Li5FeSi2O8 (space group C2); DFT-r2SCAN (remark: other calculations of this phase find no net moment); magnetic moment: 4.99 μB/formula unit
AgNiOsO4 (space group P2/m); r2SCAN+U; magnetic moment: 1.00 μB/formula unit
rhombohedral CrTlNa₂Br₆ (space group R3, #146); r2SCAN+U+rVV10; magnetic moment: 3.0 μB/formula unit
tetragonal Sc₂Sr₃O₅Te (space group P4/mmm, #123); r2SCAN+rVV10; magnetic moment: 0.00 μB/formula unit
CuZnGaSe3 (space group Cm); r2SCAN+rVV10; magnetic moment: 0.00 μB/formula unit
monoclinic AlCdSrF₇ (space group P2₁/c, #14); DFT-r2SCAN; magnetic moment: 0.00 μB/formula unit
trigonal Cr₆Mn₄Si₂Te₁₅ (space group P31m, #157); r2SCAN+rVV10; magnetic moment: 22.00 μB/formula unit
BaCoF6 (space group R-3m); TASK (remark: other calculations of this phase find no net moment); magnetic moment: 5.00 μB/formula unit
Aurivillius-phase strontium bismuth tantalate (space group Cmc2₁, #36); DFT-r2SCAN; magnetic moment: 0.00 μB/formula unit
orthorhombic Pt₂CoW (space group Cmcm, #63); DFT-r2SCAN (remark: another spin order may be lower); magnetic moment: 1.97 μB/formula unit
rhombohedral Cr₃Ti₂Zr₂N₇ (space group R3m, #160); optPBE-vdW (remark: another spin order may be lower); magnetic moment: 6.75 μB/formula unit
orthorhombic CoY₃O₆ (space group Cmc2₁, #36); DFT-r2SCAN; magnetic moment: 4.0 μB/formula unit